First-principles data

Q: What does r2SCAN+rVV10 give for WAsO4 in C2/m?
A: The magnetic moment is 0.00 μB per formula unit.

Task: estimate the r2SCAN+rVV10 result for Ni2GeAs in R-3m.
Answer: total spin moment 0.00 μB per formula unit